Simulation summary

[revTPSS] orthorhombic SnGe₅(110) [Cmc2₁, orthorhombic], H-terminated 12.3 Å slab (remark: doubtful: it includes the strain energy of another functional's geometry): surface energy referenced to the bulk and molecular H₂ = 0.474 J m⁻²